{"formula": "ScSe2", "sg": "C2/m", "xc": "r²SCAN", "lattice thermal conductivity in its best direction at 300 K by the Boltzmann equation in r2SCAN [W/(m K)]": 7.65, "share of the lattice thermal conductivity in r2SCAN at 300 K that is left in grains of 50 nm [%]": 58.1}
{"formula": "spinel manganese thiochromite", "sg": "Fd-3m", "case": "temperature: 300", "xc": "r²SCAN", "remark": "without scattering by spins", "lattice thermal conductivity in its best direction at 300 K by the Boltzmann equation in r2SCAN [W/(m K)]": 18.24, "mean lattice thermal conductivity with one isotope of each element at 300 K by the Boltzmann equation in r2SCAN [W/(m K)]": 18.40, "lattice thermal conductivity along a at 300 K by the Boltzmann equation in r2SCAN [W/(m K)]": 18.24, "lattice thermal conductivity along b at 300 K by the Boltzmann equation in r2SCAN [W/(m K)]": 18.24, "lattice thermal conductivity along c at 300 K by the Boltzmann equation in r2SCAN [W/(m K)]": 18.24}
{"formula": "BeAl2SiN4", "sg": "I-42m", "xc": "r²SCAN", "lattice thermal conductivity in its best direction at 300 K by the Boltzmann equation in r2SCAN [W/(m K)]": 118.49}
{"formula": "half-Heusler MgNiSb", "case": "temperature: 300", "xc": "r²SCAN", "remark": "without scattering by electrons; metallic, and in good metals electrons carry most of the heat; the lattice part leaves out scattering by electrons, so may be too high", "lattice thermal conductivity in its best direction at 300 K by the Boltzmann equation in r2SCAN [W/(m K)]": 7.60, "mean lattice thermal conductivity with one isotope of each element at 300 K by the Boltzmann equation in r2SCAN [W/(m K)]": 7.68, "lattice thermal conductivity along a at 300 K by the Boltzmann equation in r2SCAN [W/(m K)]": 7.60, "lattice thermal conductivity along b at 300 K by the Boltzmann equation in r2SCAN [W/(m K)]": 7.60, "lattice thermal conductivity along c at 300 K by the Boltzmann equation in r2SCAN [W/(m K)]": 7.60}
{"formula": "ZrSe2 (zirconium(IV) selenide)", "sg": "P-3m1", "case": "temperature: 300", "xc": "r2SCAN+rVV10", "lattice thermal conductivity in its best direction at 300 K by the Boltzmann equation in r2SCAN [W/(m K)]": 11.04, "mean lattice thermal conductivity with one isotope of each element at 300 K by the Boltzmann equation in r2SCAN [W/(m K)]": 8.24, "share of the heat-carrying phonons' scattering that is by four-phonon collisions at 300 K by the Boltzmann equation in r2SCAN [%]": 6.5, "free path beyond which half of the heat is carried at 300 K by the Boltzmann equation in r2SCAN [nm]": 53.2, "lattice thermal conductivity along a at 300 K by the Boltzmann equation in r2SCAN [W/(m K)]": 11.04, "lattice thermal conductivity along b at 300 K by the Boltzmann equation in r2SCAN [W/(m K)]": 11.04}
{"formula": "PaCoSn", "sg": "F-43m", "case": "temperature: 300", "xc": "r²SCAN", "lattice thermal conductivity in its best direction at 300 K by the Boltzmann equation in r2SCAN [W/(m K)]": 14.11, "mean lattice thermal conductivity with one isotope of each element at 300 K by the Boltzmann equation in r2SCAN [W/(m K)]": 14.34, "share of the heat-carrying phonons' scattering that is by four-phonon collisions at 300 K by the Boltzmann equation in r2SCAN [%]": 7.0, "free path beyond which half of the heat is carried at 300 K by the Boltzmann equation in r2SCAN [nm]": 36.0, "lattice thermal conductivity along a at 300 K by the Boltzmann equation in r2SCAN [W/(m K)]": 14.11, "lattice thermal conductivity along b at 300 K by the Boltzmann equation in r2SCAN [W/(m K)]": 14.11}
{"formula": "CaPo (calcium polonide)", "sg": "P6_3/mmc", "case": "temperature: 300", "xc": "r2SCAN+rVV10", "lattice thermal conductivity in its best direction at 300 K by the Boltzmann equation in r2SCAN [W/(m K)]": 4.19, "mean lattice thermal conductivity with one isotope of each element at 300 K by the Boltzmann equation in r2SCAN [W/(m K)]": 4.10, "share of the heat-carrying phonons' scattering that is by four-phonon collisions at 300 K by the Boltzmann equation in r2SCAN [%]": 13.3, "free path beyond which half of the heat is carried at 300 K by the Boltzmann equation in r2SCAN [nm]": 44.8, "lattice thermal conductivity along a at 300 K by the Boltzmann equation in r2SCAN [W/(m K)]": 4.04, "lattice thermal conductivity along b at 300 K by the Boltzmann equation in r2SCAN [W/(m K)]": 4.04}
{"formula": "Cd3BeTe4", "sg": "P-43m", "xc": "r2SCAN+rVV10", "lattice thermal conductivity in its best direction at 300 K by the Boltzmann equation in r2SCAN [W/(m K)]": 4.49}
{"formula": "LuBiPo3", "sg": "R3m", "case": "temperature: 300", "xc": "r2SCAN+rVV10", "lattice thermal conductivity in its best direction at 300 K by the Boltzmann equation in r2SCAN [W/(m K)]": 1.93, "mean lattice thermal conductivity with one isotope of each element at 300 K by the Boltzmann equation in r2SCAN [W/(m K)]": 1.57, "share of the heat-carrying phonons' scattering that is by four-phonon collisions at 300 K by the Boltzmann equation in r2SCAN [%]": 8.2, "free path beyond which half of the heat is carried at 300 K by the Boltzmann equation in r2SCAN [nm]": 26.7, "lattice thermal conductivity along a at 300 K by the Boltzmann equation in r2SCAN [W/(m K)]": 1.93, "lattice thermal conductivity along b at 300 K by the Boltzmann equation in r2SCAN [W/(m K)]": 1.93}
{"formula": "AgTa3O8", "sg": "Ibam", "xc": "r²SCAN", "lattice thermal conductivity in its best direction at 300 K by the Boltzmann equation in r2SCAN [W/(m K)]": 3.70}
{"formula": "Ca3(BO3)As", "sg": "P63/mmc", "xc": "r²SCAN", "lattice thermal conductivity in its best direction at 300 K by the Boltzmann equation in r2SCAN [W/(m K)]": 3.38}
{"formula": "Na2ZnGeO4", "sg": "Pc", "xc": "r²SCAN", "lattice thermal conductivity in its best direction at 300 K by the Boltzmann equation in r2SCAN [W/(m K)]": 7.61}
{"formula": "Cs3VTe3S", "sg": "Pnma", "case": "temperature: 300", "xc": "r2SCAN+rVV10", "lattice thermal conductivity in its best direction at 300 K by the Boltzmann equation in r2SCAN [W/(m K)]": 0.29, "mean lattice thermal conductivity with one isotope of each element at 300 K by the Boltzmann equation in r2SCAN [W/(m K)]": 0.29, "share of the heat-carrying phonons' scattering that is by four-phonon collisions at 300 K by the Boltzmann equation in r2SCAN [%]": 13.0, "free path beyond which half of the heat is carried at 300 K by the Boltzmann equation in r2SCAN [nm]": 13.0, "lattice thermal conductivity along a at 300 K by the Boltzmann equation in r2SCAN [W/(m K)]": 0.29, "lattice thermal conductivity along b at 300 K by the Boltzmann equation in r2SCAN [W/(m K)]": 0.29}
{"formula": "Er2Pt2O7", "sg": "Fd-3m", "case": "temperature: 300", "xc": "r²SCAN", "lattice thermal conductivity in its best direction at 300 K by the Boltzmann equation in r2SCAN [W/(m K)]": 17.08, "mean lattice thermal conductivity with one isotope of each element at 300 K by the Boltzmann equation in r2SCAN [W/(m K)]": 17.18, "share of the heat-carrying phonons' scattering that is by four-phonon collisions at 300 K by the Boltzmann equation in r2SCAN [%]": 4.3, "free path beyond which half of the heat is carried at 300 K by the Boltzmann equation in r2SCAN [nm]": 189.3, "lattice thermal conductivity along a at 300 K by the Boltzmann equation in r2SCAN [W/(m K)]": 17.08, "lattice thermal conductivity along b at 300 K by the Boltzmann equation in r2SCAN [W/(m K)]": 17.08}
{"formula": "TiTaOs4AlSi", "sg": "P4/mmm", "case": "temperature: 300", "xc": "r²SCAN", "remark": "without scattering by electrons", "lattice thermal conductivity in its best direction at 300 K by the Boltzmann equation in r2SCAN [W/(m K)]": 19.07, "mean lattice thermal conductivity with one isotope of each element at 300 K by the Boltzmann equation in r2SCAN [W/(m K)]": 19.16, "lattice thermal conductivity along a at 300 K by the Boltzmann equation in r2SCAN [W/(m K)]": 19.07, "lattice thermal conductivity along b at 300 K by the Boltzmann equation in r2SCAN [W/(m K)]": 19.07, "lattice thermal conductivity along c at 300 K by the Boltzmann equation in r2SCAN [W/(m K)]": 17.74}
{"formula": "ZrSnO4", "sg": "P2/c", "case": "temperature: 300", "xc": "r²SCAN", "lattice thermal conductivity in its best direction at 300 K by the Boltzmann equation in r2SCAN [W/(m K)]": 14.05, "mean lattice thermal conductivity with one isotope of each element at 300 K by the Boltzmann equation in r2SCAN [W/(m K)]": 12.68, "share of the heat-carrying phonons' scattering that is by four-phonon collisions at 300 K by the Boltzmann equation in r2SCAN [%]": 2.6, "free path beyond which half of the heat is carried at 300 K by the Boltzmann equation in r2SCAN [nm]": 48.5, "lattice thermal conductivity along a at 300 K by the Boltzmann equation in r2SCAN [W/(m K)]": 13.84, "lattice thermal conductivity along b at 300 K by the Boltzmann equation in r2SCAN [W/(m K)]": 10.37}